{"compound": "triclinic NiHf₂O₅", "space_group": "P1̄, #2", "method": "r2SCAN+U", "crystal density [g/cm^3]": 8.76, "energy relative to the most stable decomposition products [meV atom⁻¹]": 143}
{"compound": "hexagonal Nb₃VS₆", "space_group": "P6₃22, #182", "method": "r2SCAN+rVV10", "calculated band gap [eV]": 0.00}
{"compound": "orthorhombic Mg₂ZrZn", "space_group": "Pmmm, #47", "method": "r2SCAN meta-GGA", "Zr 4d orbital occupancy per atom": 3.9, "Zr 4d-band center vs. EF (occupied states) [eV]": -1.30, "Zn 3d orbital occupancy per atom": 10, "Zn 3d-band center vs. EF (occupied states) [eV]": -6.98}
{"compound": "monoclinic K₃ScPu₂S₆", "space_group": "C2/m, #12", "method": "r2SCAN+rVV10", "effective mass of electrons [mₑ]": 37.00}
{"compound": "monoclinic Sb₂SSeTe", "space_group": "P2₁/m, #11", "system": "+1% biaxial strain in the (010) plane", "method": "MACE-MPA-0+D3(BJ) (machine-learned potential)", "remark": "without LO-TO splitting", "highest optical phonon frequency at Γ [cm-1]": 234}
{"compound": "Ta3Mo", "space_group": "Immm", "method": "r2SCAN, from the optical spectrum", "intraband plasma frequency [eV]": 6.60}
{"compound": "CaNb2O4", "space_group": "Pbcm", "system": "O vacancy, site 4d at 0.49 0.64 0.25, in the growth that favours it most", "method": "r2SCAN with HSE06 band edges", "formation energy (charge 0, Fermi level at VBM) [eV]": 1.19, "formation energy (charge -1, Fermi level at VBM) [eV]": 2.60, "formation energy (charge -2, Fermi level at VBM) [eV]": 4.55}
{"compound": "CoZr2S4", "space_group": "Cm", "method": "r2SCAN shifted to the HSE06 gap", "refractive index (589 nm, 58° from c)": 3.71, "n(589 nm) at 17° from the b axis": 3.86, "n(589 nm) at 28° from the a axis": 4.20}
{"compound": "trigonal SnSb₂O₆", "space_group": "P3̄1m, #162", "method": "r2SCAN meta-GGA", "cell volume per atom [Å³ per atom]": 14.3}
{"compound": "monoclinic Sr₄Cu₂O₇", "space_group": "C2/m, #12", "method": "r2SCAN meta-GGA", "net magnetization [μB/atom]": 0.00}
{"compound": "tetragonal Ni₄S", "space_group": "P4̄2₁c, #114", "method": "r2SCAN meta-GGA", "Ni 3d contribution to N(EF) in states per eV per Ni atom": 0.80, "S 3p contribution to N(EF) in states per eV per S atom": 0.22}
{"compound": "cubic Ba₂GaVO₆", "space_group": "Fm3̄m, #225", "method": "HSE06 hybrid DFT", "calculated minimum direct band gap [eV]": 2.996}